La2Co2Br (P-6m2) | r²SCAN | energy above hull 0.0 meV/atom | cohesive energy 4.46 eV/atom | states at Fermi level 0.58 per eV per atom | unenhanced Sommerfeld coefficient 6.85 mJ/(mol K²) | density 6.35 g/cm³
F$_{8}$MoV$_{2}$ (C2/m) | r2SCAN+U | energy above hull 70 meV/atom | states at Fermi level 0.70 per eV per atom | unenhanced Sommerfeld coefficient 18.1 mJ/(mol K²) | density 4.13 g/cm³
SiSnY$_{2}$ (P2$_{1}$/m) | r²SCAN | energy above hull 44 meV/atom | cohesive energy 4.87 eV/atom | states at Fermi level 0.46 per eV per atom | unenhanced Sommerfeld coefficient 4.36 mJ/(mol K²) | density 5.46 g/cm³ | formation energy with spin-orbit coupling -0.834 eV/atom
MgSrZn$_{2}$ (P6$_{3}$/mmc) | r²SCAN | energy above hull 30 meV/atom | cohesive energy 1.79 eV/atom | states at Fermi level 0.49 per eV per atom | unenhanced Sommerfeld coefficient 4.60 mJ/(mol K²) | density 3.99 g/cm³
Rh$_{5}$Sn (Cmmm) | r²SCAN | energy above hull 36 meV/atom | cohesive energy 5.23 eV/atom | states at Fermi level 1.13 per eV per atom | unenhanced Sommerfeld coefficient 16.02 mJ/(mol K²) | density 11.98 g/cm³ | formation energy with spin-orbit coupling -0.155 eV/atom
Cu$_{2}$HfZr$_{3}$ (P4mm) | r²SCAN | energy above hull 0.0 meV/atom | cohesive energy 5.34 eV/atom | states at Fermi level 0.48 per eV per atom | unenhanced Sommerfeld coefficient 6.84 mJ/(mol K²) | density 8.39 g/cm³ | formation energy with spin-orbit coupling -0.137 eV/atom
Pt$_{6}$SnY (P4/mmm) | r²SCAN | energy above hull 1 meV/atom | cohesive energy 5.91 eV/atom | states at Fermi level 0.52 per eV per atom | unenhanced Sommerfeld coefficient 9.84 mJ/(mol K²) | density 17.08 g/cm³ | formation energy with spin-orbit coupling -0.681 eV/atom
Al$_{2}$CoFeRh$_{2}$Ti$_{2}$ (P-4m2) | r²SCAN | energy above hull 0.0 meV/atom | cohesive energy 5.39 eV/atom | states at Fermi level 0.17 per eV per atom | unenhanced Sommerfeld coefficient 3.20 mJ/(mol K²) | density 7.43 g/cm³
V3Rh2Pd3 (Immm) | r²SCAN | energy above hull 81 meV/atom | cohesive energy 4.94 eV/atom | states at Fermi level 0.77 per eV per atom | unenhanced Sommerfeld coefficient 14.48 mJ/(mol K²) | density 9.92 g/cm³
Au$_{8}$GaGe$_{2}$ (P2/m) | r²SCAN | energy above hull 68 meV/atom | cohesive energy 3.43 eV/atom | states at Fermi level 0.32 per eV per atom | unenhanced Sommerfeld coefficient 8.2 mJ/(mol K²) | density 14.67 g/cm³ | formation energy with spin-orbit coupling 0.022 eV/atom
MnNiCuZn (F-43m) | r²SCAN | energy above hull 51 meV/atom | cohesive energy 3.46 eV/atom | states at Fermi level 0.49 per eV per atom | unenhanced Sommerfeld coefficient 4.60 mJ/(mol K²) | density 8.19 g/cm³
Ba$_{2}$O$_{6}$PtZn (Fm-3m) | r²SCAN | energy above hull 27 meV/atom | cohesive energy 4.62 eV/atom | states at Fermi level 0.31 per eV per atom | unenhanced Sommerfeld coefficient 7.3 mJ/(mol K²) | density 7.89 g/cm³ | formation energy with spin-orbit coupling -1.814 eV/atom
AgMn$_{4}$Pd$_{5}$ (Pmmm) | r²SCAN | energy above hull 5 meV/atom | cohesive energy 4.09 eV/atom | states at Fermi level 0.16 per eV per atom | unenhanced Sommerfeld coefficient 3.8 mJ/(mol K²) | density 9.51 g/cm³
Ba6RhPdAg2 (P21/c) | r²SCAN | energy above hull 29 meV/atom | cohesive energy 3.04 eV/atom | states at Fermi level 0.73 per eV per atom | unenhanced Sommerfeld coefficient 17.3 mJ/(mol K²) | density 5.18 g/cm³
FeSnZr (P-62m) | r²SCAN | energy above hull 142 meV/atom | cohesive energy 4.79 eV/atom | states at Fermi level 0.44 per eV per atom | unenhanced Sommerfeld coefficient 3.15 mJ/(mol K²) | density 8.08 g/cm³ | formation energy with spin-orbit coupling -0.256 eV/atom
CrCuFr$_{2}$S$_{4}$ (Fddd) | r2SCAN+rVV10 | energy above hull 1 meV/atom | states at Fermi level 0.49 per eV per atom | unenhanced Sommerfeld coefficient 9.28 mJ/(mol K²) | density 4.91 g/cm³ | formation energy with spin-orbit coupling -0.986 eV/atom
ZrPd6In (P4/mmm) | r²SCAN | energy above hull 0.0 meV/atom | cohesive energy 4.79 eV/atom | states at Fermi level 0.20 per eV per atom | unenhanced Sommerfeld coefficient 3.68 mJ/(mol K²) | density 10.96 g/cm³
Ba$_{2}$NiO$_{6}$Os (Fm-3m) | r2SCAN+U | energy above hull 0.0 meV/atom | states at Fermi level 0.60 per eV per atom | unenhanced Sommerfeld coefficient 14.1 mJ/(mol K²) | density 7.88 g/cm³ | formation energy with spin-orbit coupling -2.156 eV/atom
BiNp (Fm-3m) | r2SCAN+rVV10 | energy above hull 0.0 meV/atom | cohesive energy 4.34 eV/atom | states at Fermi level 0.18 per eV per atom | unenhanced Sommerfeld coefficient 0.82 mJ/(mol K²) | density 11.05 g/cm³
PaPuZr2N4 (P2/m) | r²SCAN | energy above hull 19 meV/atom | cohesive energy 6.86 eV/atom | states at Fermi level 0.52 per eV per atom | unenhanced Sommerfeld coefficient 9.84 mJ/(mol K²) | density 11 g/cm³ | formation energy with spin-orbit coupling -1.845 eV/atom
CuGa$_{2}$Te$_{4}$ (P-42m) | r2SCAN+rVV10 | energy above hull 42 meV/atom | cohesive energy 3.17 eV/atom | states at Fermi level 0.50 per eV per atom | unenhanced Sommerfeld coefficient 8.26 mJ/(mol K²) | density 5.86 g/cm³ | formation energy with spin-orbit coupling -0.281 eV/atom
CuMnIrS4 (Imma) | r²SCAN | energy above hull 0.0 meV/atom | cohesive energy 4.38 eV/atom | states at Fermi level 0.20 per eV per atom | unenhanced Sommerfeld coefficient 3.29 mJ/(mol K²) | density 6.14 g/cm³ | formation energy with spin-orbit coupling -0.659 eV/atom
Y3MnPd12 (P4/mmm) | r²SCAN | energy above hull 15 meV/atom | cohesive energy 4.79 eV/atom | states at Fermi level 0.56 per eV per atom | unenhanced Sommerfeld coefficient 21.1 mJ/(mol K²) | density 9.99 g/cm³
Au$_{3}$Pd$_{4}$Sn$_{2}$ (C2/m) | r²SCAN | energy above hull 35 meV/atom | cohesive energy 4.00 eV/atom | states at Fermi level 0.29 per eV per atom | unenhanced Sommerfeld coefficient 6.21 mJ/(mol K²) | density 13.64 g/cm³ | formation energy with spin-orbit coupling -0.315 eV/atom